Al$_2$HgS$_6$Sn (space group P$\bar{4}$) by r2SCAN+rVV10 → ρ$_{calc}$ 4.01 g/cm3, cohesion energy 3.79 eV per atom
Fe$_2$GaNb$_2$Ru$_2$Ti (space group P$\bar{4}$m2) by DFT-PBEsol → ρ$_{calc}$ 9.27 g/cm3, decomposition energy ΔE$_d$ (compound minus competing phases) 99 meV/atom, electronic DOS g(E$_F$) 0.57 per eV per atom
RbNaSn2Sb2 (space group P3m1) by r2SCAN+rVV10 → ρ$_{calc}$ 4.72 g/cm3, decomposition energy ΔE$_d$ (compound minus competing phases) 2 meV/atom, cohesion energy 2.78 eV per atom
MgZn2-type Tc$_2$Y by DFT-r2SCAN → ρ$_{calc}$ 8.60 g/cm3
a-Fe$_{78}$B$_{12}$W$_{10}$ by DFT-r2SCAN (remark: a learned potential made the glass) → density d 9.09 g/cm3
Ti3W4C7 (space group P3m1) by DFT-r2SCAN → ρ$_{calc}$ 11.11 g/cm3, decomposition energy ΔE$_d$ (compound minus competing phases) 54 meV/atom, cohesion energy 7.58 eV per atom, electronic DOS g(E$_F$) 0.16 per eV per atom
O$_9$Sr$_2$V$_3$ (space group Cc) by r2SCAN+U → ρ$_{calc}$ 4.23 g/cm3, decomposition energy ΔE$_d$ (compound minus competing phases) -6 meV/atom
RbMg13 (space group Fm-3c) by DFT-r2SCAN → ρ$_{calc}$ 1.77 g/cm3, cohesion energy 1.60 eV per atom, electronic DOS g(E$_F$) 0.233 per eV per atom
Ag$_2$Eu$_3$ (space group P4/mbm) by DFT-r2SCAN → ρ$_{calc}$ 7.26 g/cm3
amorphous Si63Al37 oxynitride with 17% N by r2SCAN+rVV10 (remark: a learned potential made the glass) → volumetric mass density 2.637 g/cm3, Young's modulus E 107.584 GPa, avg. CN of cations 4.053, bond length (mean) 1.707 Å, formation energy -2.642 eV per atom
La2PdAg2Bi4 (space group P4/nmm) by r2SCAN+rVV10 → ρ$_{calc}$ 9.90 g/cm3, decomposition energy ΔE$_d$ (compound minus competing phases) 103 meV/atom, cohesion energy 3.85 eV per atom, electronic DOS g(E$_F$) 0.34 per eV per atom
SrLa2AlN (space group P4/mmm) by DFT-r2SCAN → ρ$_{calc}$ 4.971 g/cm3, average nearest-neighbor distance 2.775 Å, cell length a 5.108 Å, unit-cell parameter c 5.203 Å, mean bond length between the N site and its 6 nearest neighbours 2.570 Å
LuNb$_4$Sc$_3$Si$_4$ (space group I4mm) by DFT-r2SCAN → ρ$_{calc}$ 5.819 g/cm3, average nearest-neighbor distance 2.765 Å, cell length a 5.535 Å, unit-cell parameter c 14.79 Å, mean separation ⟨d⟩ between scandium and its 5 closest neighbors 2.861 Å, mean separation ⟨d⟩ between lutetium and its 5 closest neighbors 2.866 Å
AlCaO$_2$ (space group P$\bar{1}$) by DFT-r2SCAN → ρ$_{calc}$ 3.16 g/cm3, decomposition energy ΔE$_d$ (compound minus competing phases) 79 meV/atom, cohesion energy 5.79 eV per atom, electronic DOS g(E$_F$) 0.05 per eV per atom
Mo$_2$PSi (space group Pmc2$_1$), 1:1 superlattice by DFT-r2SCAN → ρ$_{calc}$ 7.104 g/cm3, average nearest-neighbor distance 2.482 Å, cell length a 3.216 Å, cell length b 6.449 Å, unit-cell parameter c 5.657 Å, mean separation ⟨d⟩ between phosphorus and its 8 closest neighbors 2.553 Å
K3Ta2As4O12Cl (space group P-3) by DFT-r2SCAN → ρ$_{calc}$ 4.33 g/cm3, decomposition energy ΔE$_d$ (compound minus competing phases) 71 meV/atom, cohesion energy 5.01 eV per atom